First-principles data

Within r²SCAN, Hf₃ZrPd₂ (#99) is found to have a volume of the unit cell of 116.7 Å³, a number of formula units Z of 1 and a volume per atom of 19.45 Å³.
PbGe₂Se₃ (#164) was studied in PBE, where its volume of the conventional unit cell (6 atoms) equals 150.1 Å³.
Within rVV10, ZrTiVTe6 (Cm) (remark: not the ground state) is found to have a unit cell volume (18 atoms) of 529.6 Å³ and a volume per atom of 29.42 Å³.
Nb₅CoZn₄ (#123) was studied in LDA, where its cell volume (10 atoms) equals 147.6 Å³.
Within PET-MAD-S 1.6 (machine-learned potential), ordered PbS₀.₆Se₀.₄ (#44) is found to have a volume of the conventional unit cell of 560.5 Å³ and a number of atoms in the cell of 20.
Ba2AgIn3Ga4 (P-4m2) was studied in r²SCAN, where its unit-cell volume (10 atoms) equals 254.9 Å³ and its volume per atom equals 25.49 Å³.
Within r²SCAN, VGaAl₂ (#129) is found to have a cell volume V of 114.6 Å³ and a number of formula units Z of 2.
AlNbRu₄Co₂ (#25) was studied in PBEsol, where its volume of the unit cell (8 atoms) equals 104.4 Å³ and its volume per atom equals 13.05 Å³.
Ta₇B₂C₆ (#164) was studied in r²SCAN, where its unit cell volume (Z = 1) equals 160.5 Å³.
chalcopyrite AgGaSe₂ was studied in HSE06, where its cell volume V equals 401.3 Å³ and its number of formula units Z equals 4.
InAlBSb₃ (#31) was studied in r²SCAN, where its volume of the unit cell equals 323.6 Å³, its number of atoms in the cell equals 12 and its volume per atom equals 26.97 Å³.
AuAs₃O₈ (#12) was studied in AM05 (remark: doubtful: it relaxed to a cell whose proportions differ from the given one's by over 8%), where its unit cell volume equals 338.4 Å³, its number of atoms in the cell equals 24 and its volume per atom equals 14.10 Å³.
Within r2SCAN+rVV10, TiPd₅Si (#123) is found to have a volume of the conventional unit cell of 103.5 Å³ and a number of atoms in the cell of 7.
Within PBEsol, BaMoW₂Se₃ (#11) is found to have a cell volume V (Z = 2) of 305.9 Å³.
CuNb₂O₆ (#12) was studied in r²SCAN (remark: not the ground state), where its unit-cell volume equals 217.4 Å³, its number of formula units Z equals 2 and its volume per atom equals 12.08 Å³.
Within r²SCAN, NaLaZr₂O₆ (#121) (remark: doubtful) is found to have a volume of the conventional unit cell (20 atoms) of 271.3 Å³.
HfZrTi₂N₄ (#67) was studied in PBE, where its unit cell volume equals 347.3 Å³ and its number of formula units Z equals 4.
Sr₂Sb (#139) was studied in r2SCAN+rVV10, where its unit cell volume equals 445.1 Å³ and its number of atoms in the cell equals 12.
Within PET-OMat-S (machine-learned potential), Co₄CdIn₃ (#123) is found to have a unit cell volume (Z = 1) of 121.8 Å³.
EuCuGa₂ (#63) was studied in MACE-MPA-0 (machine-learned potential), where its conventional cell volume equals 318.8 Å³ and its number of atoms in the cell equals 16.
SmPd₆In (#139) was studied in PBEsol, where its volume of the conventional unit cell equals 525.4 Å³ and its number of atoms in the cell equals 32.
Within SevenNet-l3i5 (machine-learned potential), Fe₂Co₃Ni₃ (#99) is found to have a cell volume V (8 atoms) of 88.40 Å³ and a volume per atom of 11.05 Å³.
Within PET-MAD-S 1.6 (machine-learned potential), calcite-type CdCO₃ is found to have a volume of the conventional unit cell (hexagonal axes, 30 atoms) of 344.7 Å³.
Fe₂PtCu (#123) was studied in r²SCAN, where its volume of the unit cell (Z = 1) equals 51.84 Å³.
MoRu₃ (#194) was studied in PBEsol, where its unit cell volume (8 atoms) equals 110.2 Å³ and its volume per atom equals 13.78 Å³.
Al₂TaNbO₈ (#30) was studied in r²SCAN, where its unit cell volume equals 240.7 Å³ and its number of formula units Z equals 2.
Within r²SCAN, MnFe₄In (#2) is found to have a unit-cell volume (Z = 2) of 165.2 Å³ and a volume per atom of 13.77 Å³.
Within r2SCAN+D4, CuGe₂ICl₂ (#164) is found to have a cell volume V of 333.6 Å³ and a number of formula units Z of 2.
Within PBEsol, CdTaS₂ (#194) is found to have a volume of the unit cell of 158.2 Å³ and a number of formula units Z of 2.
TiNiSi (F-43m) was studied in MACE-MPA-0 (machine-learned potential), where its volume of the conventional unit cell equals 173.3 Å³ and its number of atoms in the cell equals 12.
VReO₃F₂ (#63) was studied in PBE+U, where its unit cell volume equals 376.3 Å³, its number of formula units Z equals 4 and its volume per atom equals 13.44 Å³.
Cs3NbO8 (I-42m) was studied in PBEsol, where its conventional cell volume equals 445.0 Å³ and its number of formula units Z equals 2.